Computed values

CuAl2 in P21/m / DFT (r2SCAN) / λ: 0.312 / electron mean free path λ (300 K): 17.29 nm